Within DFT-r2SCAN, Ta₄₀W₄₀Si₂₀ glass (remark: a learned potential made the glass) is found to have a states at Fermi level of 0.57 per eV per atom and a bare Sommerfeld coefficient of 1.6 ×10⁻⁴ k_B/K per atom. Within DFT-r2SCAN, ZnAu₈Cu₂ [C2/m] is found to have an energy above hull of 19 meV/atom, a cohesive energy of 3.39 eV/atom, a states at Fermi level of 0.30 per eV per atom, an unenhanced Sommerfeld coefficient of 7.7 mJ/(mol K²), a density of 16.47 g/cm³ and a formation energy with spin-orbit coupling of -0.067 eV/atom. Within PBEsol+DMFT, CoMo₇ [Im-3m] is found to have an electronic heat capacity coefficient γ of 38.648 mJ/(mol K²). Within DFT-r2SCAN, InLaGe₂ [P4₂mc] is found to have an energy above hull of 74 meV/atom, a cohesive energy of 4.03 eV/atom, a states at Fermi level of 0.23 per eV per atom, an unenhanced Sommerfeld coefficient of 2.20 mJ/(mol K²) and a density of 6.77 g/cm³. Ca2La [Cm] was studied in DFT-r2SCAN, where its energy above hull equals 27 meV/atom, its cohesive energy equals 2.67 eV/atom, its states at Fermi level equals 0.70 per eV per atom, its unenhanced Sommerfeld coefficient equals 4.92 mJ/(mol K²) and its density equals 2.92 g/cm³. Within DFT-r2SCAN, BaC4O4 [I4/mcm] is found to have an isochoric heat capacity (50 K) of 32.4 J/(mol K), an isochoric heat capacity (100 K) of 68.4 J/(mol K), an isochoric heat capacity (200 K) of 106.2 J/(mol K), an isochoric heat capacity (298 K) of 131.4 J/(mol K), an isochoric heat capacity (600 K) of 178.2 J/(mol K) and an isochoric heat capacity (1000 K) of 202.5 J/(mol K). LaYTe2 [R3m] was studied in r2SCAN+rVV10, where its energy above hull equals 14 meV/atom, its cohesive energy equals 5.09 eV/atom, its states at Fermi level equals 0.36 per eV per atom, its unenhanced Sommerfeld coefficient equals 3.44 mJ/(mol K²), its density equals 6.37 g/cm³ and its formation energy with spin-orbit coupling equals -1.688 eV/atom. NiZrSiP [P4/nmm] was studied in DFT-r2SCAN, where its energy above hull equals 103 meV/atom, its cohesive energy equals 5.52 eV/atom, its states at Fermi level equals 0.67 per eV per atom, its unenhanced Sommerfeld coefficient equals 6.36 mJ/(mol K²) and its density equals 5.90 g/cm³. Y3Ni4Ga4 [Immm] was studied in r2SCAN, quasi-harmonic to first order, at constant pressure, with the electrons' part, if any, where its heat capacity at constant pressure at 300 K by r2SCAN equals 274 J/(mol K). Mo₆WTa₅ [Immm] was studied in DFT-r2SCAN, where its energy above hull equals 7 meV/atom, its cohesive energy equals 6.98 eV/atom, its states at Fermi level equals 0.48 per eV per atom, its unenhanced Sommerfeld coefficient equals 13.6 mJ/(mol K²), its density equals 13.98 g/cm³ and its formation energy with spin-orbit coupling equals -0.189 eV/atom. Within DFT-r2SCAN, NiRh2Pt [P4/mmm] is found to have an energy above hull of 32 meV/atom, a cohesive energy of 5.34 eV/atom, a states at Fermi level of 1.03 per eV per atom, an unenhanced Sommerfeld coefficient of 9.68 mJ/(mol K²), a density of 14.13 g/cm³ and a formation energy with spin-orbit coupling of -0.036 eV/atom. SnGa₂Mg [P4/mmm] was studied in DFT-r2SCAN, where its energy above hull equals 146 meV/atom, its cohesive energy equals 2.63 eV/atom, its states at Fermi level equals 0.38 per eV per atom, its unenhanced Sommerfeld coefficient equals 3.64 mJ/(mol K²), its density equals 5.71 g/cm³ and its formation energy with spin-orbit coupling equals 0.032 eV/atom. The (11-20) surface of MoRu4Co [P-6m2] (4.0 Å film) was studied in PBEsol+DMFT, where its electronic heat capacity coefficient γ equals 71.88 mJ/(mol K²). Within DFT-r2SCAN, Mg7In [I4/mmm] is found to have an energy above hull of 10 meV/atom, a cohesive energy of 1.84 eV/atom, a states at Fermi level of 0.36 per eV per atom, an unenhanced Sommerfeld coefficient of 6.88 mJ/(mol K²) and a density of 2.63 g/cm³. amorphous 28Ga₂O₃·40GeO₂·26.7WO₃·5.3In₂O₃ was studied in r2SCAN+rVV10 (remark: a learned potential made the glass), where its vibrational entropy at 300 K equals 2.45 k_B per atom and its zero-point energy equals 74.1 meV/atom. Ta2ZnGa2Al3 [P-4m2] was studied in DFT-r2SCAN, where its energy above hull equals 58 meV/atom, its cohesive energy equals 4.49 eV/atom, its states at Fermi level equals 0.23 per eV per atom, its unenhanced Sommerfeld coefficient equals 4.32 mJ/(mol K²), its density equals 8.71 g/cm³ and its formation energy with spin-orbit coupling equals -0.254 eV/atom. Within DFT-r2SCAN, GaPd₅Y₆ [Cmmm] is found to have an energy above hull of 55 meV/atom, a cohesive energy of 4.85 eV/atom, a states at Fermi level of 0.64 per eV per atom, an unenhanced Sommerfeld coefficient of 18.2 mJ/(mol K²) and a density of 7.24 g/cm³. Within DFT-r2SCAN, ZrGaTe [P4/nmm] is found to have an energy above hull of 85 meV/atom, a cohesive energy of 4.37 eV/atom, a states at Fermi level of 0.42 per eV per atom, an unenhanced Sommerfeld coefficient of 2.97 mJ/(mol K²), a density of 7.26 g/cm³ and a formation energy with spin-orbit coupling of -0.765 eV/atom. Sn₂HfSiO₈ [Cmm2] was studied in DFT-PBEsol, where its lowest optical phonon at the zone centre (negative if imaginary) equals 97.20 cm⁻¹, its mean electronic relative permittivity equals 4.425, its mean linear thermal expansion coefficient at 300 K equals 3.574 10⁻⁶/K, its mean Grüneisen parameter at 300 K equals 0.864, its heat capacity at constant pressure at 300 K equals 217.8 J/(mol K) and its entropy at 298.15 K equals 198.7 J/(mol K). Within PBEsol+DMFT, Zn₃RuFe₂ [P4/mmm] (at the lattice parameters of Fe₂RuAl₃) is found to have an electronic heat capacity coefficient γ of 123.12 mJ/(mol K²). Within DFT-r2SCAN, Ca5PtAg2 [Pbam] is found to have an energy above hull of 37 meV/atom, a cohesive energy of 3.18 eV/atom, a states at Fermi level of 0.53 per eV per atom, an unenhanced Sommerfeld coefficient of 10.00 mJ/(mol K²), a density of 4.42 g/cm³ and a formation energy with spin-orbit coupling of -0.432 eV/atom. Bi₃Sr₂ [Pnna] was studied in r2SCAN+rVV10, where its energy above hull equals 0.0 meV/atom, its cohesive energy equals 3.16 eV/atom, its states at Fermi level equals 0.26 per eV per atom, its unenhanced Sommerfeld coefficient equals 3.10 mJ/(mol K²), its density equals 7.60 g/cm³ and its formation energy with spin-orbit coupling equals -0.850 eV/atom. Co₃PtB₂ [Fmm2] was studied in PBEsol+DMFT, where its electronic heat capacity coefficient γ equals 43.518 mJ/(mol K²). Within DFT-r2SCAN, Ir₃La₂Ge [R-3m] is found to have an energy above hull of 67 meV/atom, a cohesive energy of 6.31 eV/atom, a states at Fermi level of 0.58 per eV per atom, an unenhanced Sommerfeld coefficient of 8.22 mJ/(mol K²), a density of 13.41 g/cm³ and a formation energy with spin-orbit coupling of -0.779 eV/atom.